First-principles data

Crystal & Symmetry & Functional & Result \\
\hline
In3AlP4 (indium aluminum phosphide) & R3m, rhombohedral & GFN1-xTB (tight binding) & conventional cell volume (hexagonal axes) 602.8 Å³; number of atoms in the cell 24; volume per atom 25.12 Å³ \\
intermetallic Sc3Mg2Tc & P-3m1, trigonal & r2SCAN+rVV10 & cell volume 120.9 Å³; number of formula units Z 1 \\
C2TeZr3 & P6_3/mmc, hexagonal & r²SCAN & unit cell volume (12 atoms) 196.9 Å³ \\
Mg4Zr3TiO12 & P-1 & rigid-ion Morse (force field) & unit-cell volume 224.3 Å³; number of formula units Z 1 \\